With PBEsol, we obtain for rhombohedral CsO3Pd2 in R-3m (temperature: 300, grain: 20) a largest principal value of the PBEsol BTE lattice thermal conductivity tensor at 300 K of 7.62 W m⁻¹ K⁻¹, a PBEsol-BTE mean phonon thermal conductivity at 300 K neglecting phonon-isotope scattering of 6.08 W m⁻¹ K⁻¹, a relative contribution of four-phonon processes to the scattering of heat-carrying modes at 300 K, from the Boltzmann transport equation with the PBEsol functional of 9.1 %, a phonon mean free path at 50% cumulative lattice thermal conductivity at 300 K (BTE, PBEsol) of 14.2 nm, a κ_L along a at 300 K (PBEsol, phonon BTE) of 7.62 W m⁻¹ K⁻¹ and a κ_ph,b (300 K, PBEsol BTE) of 7.62 W m⁻¹ K⁻¹.

Calculations on the CaAgP(10-10)/Li2CeP2(0001) interface with r²SCAN+rVV10 yield a W_sep of 1.26 J/m², a shortest distance across the interface of 2.73 Å and an interface dipole barrier of 0.973 eV.

Calculations on tetragonal strontium oxyorthosilicate (Sr3SiO5) in P4/ncc with HSE06 yield a calculated direct band gap of 5.59 eV and a calculated band gap including spin-orbit coupling of 5.56 eV.

With HSE06, we obtain for B on Mg's site next to Ga on Mg's site in MgO in Fm-3m (remark: B_Mg–Ga_Mg(-2) has rearranged away from the named sites) a μ_spin(q = -2) of 0 μB.

With rev-vdW-DF2, we obtain for tetragonal Cl6GaRb2Tl in P4/mmm a calculated energy gap of 0.00 eV.

Calculations on monoclinic O11Ti4Y2 in C2/c with r2SCAN yield a highest phonon frequency ω_max of 851 1/cm, a highest zone-center longitudinal optical phonon frequency of 849 1/cm, a mean phonon frequency of 380 1/cm, a Debye temperature Θ_D based on the mean phonon frequency ⟨ω⟩ of 730 K, a largest phonon band gap of 0 1/cm and a vibrational energy at 0 K of 70.7 meV atom⁻¹.

With HSE06, we obtain for migration of the Cl interstitial in bulk 2H-molybdenum(IV) sulfide in P6_3/mmc (q=+1) a (0 0 1) in-plane migration barrier of 0.01 eV.

With r2SCAN, we obtain for Sn-119 Mossbauer data on orthorhombic LaPd2Sn3 in Pbcm an average isomer shift relative to CaSnO3 or SnO2 of 1.97 mm/s.

With r2SCAN, we obtain for tetragonal Hf2InPd9 in P4/mmm an electronic density of states N(E_F) with SO coupling of 0.20 per eV per atom.

Calculations on triclinic BrClNbS2 in P-1 with r²SCAN+rVV10 yield an effective electron mass along a direction 10° from [010] of 0.83 m0, an electron eff. mass (14° off the (100) normal) of 1.7 m0 and an electron effective mass along a direction 5° from the reciprocal axis c* of 10 m0.

Calculations on tetragonal Pd2RhZr in P4/mmm with r2SCAN yield a palladium electric field gradient (V_zz) of -7.03 ×10²¹ V/m², an electric field gradient asymmetry η at the palladium nucleus of 0.15, a magnitude of e²qQ/h at the Pd site of 112 MHz and a highest zero-field quadrupole resonance frequency of the Pd nuclei of 33.5 MHz.

With r2SCAN, we obtain for rhombohedral IrO3Sr in R-3c a d_NN(Ir–O) of 2.02 Å and a d_NN(Sr–O) of 2.42 Å.

With r²SCAN with HSE06 band edges, we obtain for As replacing S (AsS) in tetragonal DyPS4 in I4_1/acd (site 32g at 0.09 0.11 0.0) (remark: further charges may be stable) an emission bandwidth at 300 K for electron capture by a center of charge 0 of 0.55 eV.

Calculations on hexagonal Al3AuCuNiZr3 in P-6 with r2SCAN yield a calculated energy gap of 0.00 eV.

Calculations on tetragonal NbO6Pb2Sc in P4/mmm with PBEsol (remark: doubtful) yield an electron band mass of 0.43 m0.

Calculations on monoclinic Si2TaZr in P2_1/m with r2SCAN yield an electron-phonon coupling strength λ of 0.493 and a mean free path of electrons at 300 K of 5.171 nm.